Task: estimate the r²SCAN result for Ir3La2Ta in R-3m.
Answer: electronic density of states N(E_F) with SO coupling 0.58 per eV per atom and cohesive energy including spin-orbit coupling 6.48 eV/atom

Task: estimate the r²SCAN result for NiTh in Pnma.
Answer: electronic density of states N(E_F) with SO coupling 0.80 per eV per atom

Task: estimate the r²SCAN result for Au2In4Sc5 in Pbam.
Answer: electronic density of states N(E_F) with SO coupling 0.54 per eV per atom

Q: What does r²SCAN give for C2SbSiZr4 in P-6m2?
A: The electronic density of states N(E_F) with SO coupling is 0.47 per eV per atom.

Q: What does r²SCAN give for NiPtCuSn in F-43m?
A: The electronic density of states N(E_F) with SO coupling is 0.47 per eV per atom.

Q: What does r²SCAN give for La2ScPt3Al4 in P-4m2?
A: The electronic density of states N(E_F) with SO coupling is 0.66 per eV per atom and the cohesive energy including spin-orbit coupling is 5.15 eV/atom.

Task: estimate the r²SCAN result for Au2BaIn in P63/mmc.
Answer: electronic density of states N(E_F) with SO coupling 0.49 per eV per atom

Task: estimate the r²SCAN result for MgRu2Sn2 in P4/mbm.
Answer: electronic density of states N(E_F) with SO coupling 0.36 per eV per atom

Q: What does r²SCAN give for Y12Fe6Bi in Im-3?
A: The electronic density of states N(E_F) with SO coupling is 0.95 per eV per atom.

Q: What does r²SCAN give for Pd2Pt5Sb in Pbam?
A: The electronic density of states N(E_F) with SO coupling is 0.76 per eV per atom.

Task: estimate the r²SCAN result for Na3S8SnU3 in R-3m.
Answer: electronic density of states N(E_F) with SO coupling 0.29 per eV per atom

Task: estimate the r²SCAN result for Al2ScTa in P4/mmm.
Answer: electronic density of states N(E_F) with SO coupling 0.37 per eV per atom and cohesive energy including spin-orbit coupling 5.04 eV/atom

Task: estimate the r²SCAN result for CuLaPt2 in R-3m.
Answer: electronic density of states N(E_F) with SO coupling 0.42 per eV per atom and cohesive energy including spin-orbit coupling 5.37 eV/atom

Q: What does r²SCAN give for Pt3SnY in I4mm?
A: The electronic density of states N(E_F) with SO coupling is 0.49 per eV per atom.

Task: estimate the r²SCAN result for AsPdSn in P21/c.
Answer: electronic density of states N(E_F) with SO coupling 0.17 per eV per atom

Q: What does r²SCAN give for Mn2Pd8Bi in C2/m?
A: The electronic density of states N(E_F) with SO coupling is 0.35 per eV per atom.

Q: What does r²SCAN give for GePd3Sn2 in P21/m?
A: The electronic density of states N(E_F) with SO coupling is 0.32 per eV per atom.

Q: What does r²SCAN give for MgRu4Sn3 in I4/mmm?
A: The electronic density of states N(E_F) with SO coupling is 0.30 per eV per atom.

Task: estimate the r²SCAN result for Ag4AuGa in Amm2.
Answer: electronic density of states N(E_F) with SO coupling 0.25 per eV per atom

Task: estimate the r²SCAN result for Li3ErSb2 in P-3m1.
Answer: electronic density of states N(E_F) with SO coupling 0.019 per eV per atom

Task: estimate the r²SCAN result for FeNbTa in Ima2.
Answer: electronic density of states N(E_F) with SO coupling 0.79 per eV per atom and cohesive energy including spin-orbit coupling 6.14 eV/atom

Task: estimate the r²SCAN result for RhSbSe in Pmn21.
Answer: electronic density of states N(E_F) with SO coupling 0.06 per eV per atom

Task: estimate the r²SCAN result for YAu2Ga in P63/mmc.
Answer: electronic density of states N(E_F) with SO coupling 0.47 per eV per atom

Task: estimate the r²SCAN result for GePt2Sc in P63/mmc.
Answer: electronic density of states N(E_F) with SO coupling 0.33 per eV per atom